Compound, Space group, System, Theory, Remark, Result
TlAgTeO3, Iba2, O 1s core level, HSE06, -, binding energy from the valence band top 527.39 eV
ZnRu3La2, "R-3m, No. 166", -, r2SCAN, -, volume 19.0 Å³ per atom
C3H3NO2S2, "P21/c, No. 14", -, r²SCAN+rVV10, -, gap slope with pressure -125 meV/GPa; theoretical gap slope with log volume 1.91 eV; theoretical least direct gap slope with log volume 1.64 eV; hydrostatic bulk modulus 15.3 GPa
AlCd2AgS4(101) surface, "I-42m, No. 121", -, r²SCAN+rVV10, may be polar, surface energy 0.82 J/m²